Computed values

* Mg2PdIn2 (I4/mmm): r2SCAN+rVV10, from the optical spectrum conduction-electron plasma energy 6.51 eV
* niobium sulfide NbS3 (P2_1/m, no. 11), wavelength: 633, thickness: 10: r2SCAN, from the optical spectrum conduction-electron plasma energy 4.03 eV